{"formula": "Si2O3Te", "sg": "Ima2", "xc": "r2SCAN", "Fröhlich coupling constant for electrons": 1.06, "Fröhlich polaron binding energy for electrons [meV]": 89.3, "Fröhlich αh": 2.90, "large hole polaron binding energy [meV]": 254.6, "average LO phonon energy [meV]": 84, "high-frequency relative permittivity used in polaron modelling": 3.02}
{"formula": "spinel HgAl2Se4", "xc": "r2SCAN+rVV10", "Fröhlich coupling constant for electrons": 0.33, "Fröhlich polaron binding energy for electrons [meV]": 9.1, "static dielectric constant used in the polaron calculation": 15.5, "average LO phonon energy [meV]": 27}
{"formula": "AgReO4", "sg": "Cmcm", "xc": "r2SCAN", "Fröhlich coupling constant for electrons": 3.48, "Fröhlich polaron binding energy for electrons [meV]": 100.4, "Fröhlich αh": 4.35, "large hole polaron binding energy [meV]": 131.7, "average LO phonon energy [meV]": 28, "high-frequency relative permittivity used in polaron modelling": 3.64}
{"formula": "InGaO3", "sg": "Ibca", "xc": "r2SCAN", "Fröhlich coupling constant for electrons": 1.11, "Fröhlich polaron binding energy for electrons [meV]": 76.6, "Fröhlich αh": 3.72, "large hole polaron binding energy [meV]": 267.1, "average LO phonon energy [meV]": 68, "high-frequency relative permittivity used in polaron modelling": 4.19}
{"formula": "RhBO3", "sg": "R-3c, no. 167", "xc": "r2SCAN", "Fröhlich coupling constant for electrons": 0.46, "Fröhlich polaron binding energy for electrons [meV]": 45.8, "average LO phonon energy [meV]": 99, "high-frequency relative permittivity used in polaron modelling": 6.91, "static dielectric constant used in the polaron calculation": 8.5}
{"formula": "rock-salt rubidium bromide", "xc": "r2SCAN+rVV10", "Fröhlich coupling constant for electrons": 3.34, "Fröhlich polaron binding energy for electrons [meV]": 56.5, "Fröhlich αh": 8.37, "average LO phonon energy [meV]": 16, "static dielectric constant used in the polaron calculation": 4.5}
{"formula": "TlGeBrF2", "sg": "P21/m, no. 11", "xc": "r2SCAN+rVV10", "Fröhlich coupling constant for electrons": 4.35, "Fröhlich polaron binding energy for electrons [meV]": 95.8, "Fröhlich αh": 4.69, "large hole polaron binding energy [meV]": 104.5, "average LO phonon energy [meV]": 21, "static dielectric constant used in the polaron calculation": 13.7}
{"formula": "LiCd2AsI2", "sg": "I-4m2, no. 119", "xc": "r2SCAN+rVV10", "Fröhlich coupling constant for electrons": 0.78, "Fröhlich polaron binding energy for electrons [meV]": 14.8, "average LO phonon energy [meV]": 19, "static dielectric constant used in the polaron calculation": 8.5}
{"formula": "Be2BrF3", "sg": "Ima2", "xc": "r2SCAN", "Fröhlich coupling constant for electrons": 1.85, "Fröhlich polaron binding energy for electrons [meV]": 160.3, "Fröhlich αh": 6.40, "average LO phonon energy [meV]": 84, "high-frequency relative permittivity used in polaron modelling": 2.03, "static dielectric constant used in the polaron calculation": 3.4}
{"formula": "Ra2BiNbO6", "sg": "I4/m, no. 87", "xc": "r2SCAN", "Fröhlich coupling constant for electrons": 2.71, "Fröhlich polaron binding energy for electrons [meV]": 192.7}
{"formula": "MgPdF6", "sg": "R-3, no. 148", "xc": "r2SCAN", "Fröhlich coupling constant for electrons": 6.17, "Fröhlich αh": 4.89, "large hole polaron binding energy [meV]": 331.5, "average LO phonon energy [meV]": 63, "high-frequency relative permittivity used in polaron modelling": 2.80}
{"formula": "Zn3TeO6 (trizinc tellurate)", "sg": "R3, no. 146", "xc": "r2SCAN", "Fröhlich coupling constant for electrons": 1.35, "Fröhlich polaron binding energy for electrons [meV]": 81.6, "Fröhlich αh": 4.61, "large hole polaron binding energy [meV]": 290.9, "average LO phonon energy [meV]": 59, "high-frequency relative permittivity used in polaron modelling": 4.25}
{"formula": "Mg2Ga2Se5", "sg": "Imm2, no. 44", "xc": "r2SCAN", "Fröhlich coupling constant for electrons": 0.60, "Fröhlich polaron binding energy for electrons [meV]": 19.8, "Fröhlich αh": 1.55, "large hole polaron binding energy [meV]": 52.8, "high-frequency relative permittivity used in polaron modelling": 5.50, "static dielectric constant used in the polaron calculation": 8.5}
{"formula": "Li2CaS2", "sg": "P-3m1, no. 164", "xc": "r2SCAN+rVV10", "Fröhlich coupling constant for electrons": 2.00, "Fröhlich polaron binding energy for electrons [meV]": 101.2, "Fröhlich αh": 2.08, "large hole polaron binding energy [meV]": 104.8, "static dielectric constant used in the polaron calculation": 8.6, "average LO phonon energy [meV]": 49}
{"formula": "Li2PbSe2", "sg": "P-3m1, no. 164", "xc": "r2SCAN+rVV10", "Fröhlich coupling constant for electrons": 1.36, "Fröhlich polaron binding energy for electrons [meV]": 31.2, "Fröhlich αh": 1.87, "large hole polaron binding energy [meV]": 42.0, "average LO phonon energy [meV]": 22, "static dielectric constant used in the polaron calculation": 26.1}
{"formula": "Cd2SnSe4", "sg": "I-4, no. 82", "xc": "r2SCAN+rVV10", "Fröhlich coupling constant for electrons": 0.43, "Fröhlich polaron binding energy for electrons [meV]": 9.5, "Fröhlich αh": 0.91, "large hole polaron binding energy [meV]": 20.3, "average LO phonon energy [meV]": 22, "static dielectric constant used in the polaron calculation": 10.5}
{"formula": "CsBiO2", "sg": "C2/c, no. 15", "xc": "r2SCAN", "Fröhlich coupling constant for electrons": 3.57, "Fröhlich polaron binding energy for electrons [meV]": 137.7, "Fröhlich αh": 6.81, "average LO phonon energy [meV]": 37, "high-frequency relative permittivity used in polaron modelling": 3.61, "static dielectric constant used in the polaron calculation": 11.7}
{"formula": "Sr2ZnP2", "sg": "Pmmn, no. 59", "xc": "r2SCAN", "Fröhlich coupling constant for electrons": 0.89, "Fröhlich polaron binding energy for electrons [meV]": 27.8, "Fröhlich αh": 1.02, "large hole polaron binding energy [meV]": 32.0, "average LO phonon energy [meV]": 31}
{"formula": "LiZr2N3", "sg": "Immm, no. 71", "xc": "r2SCAN", "Fröhlich coupling constant for electrons": 0.81, "Fröhlich polaron binding energy for electrons [meV]": 65.0, "Fröhlich αh": 1.01, "large hole polaron binding energy [meV]": 80.1, "average LO phonon energy [meV]": 79}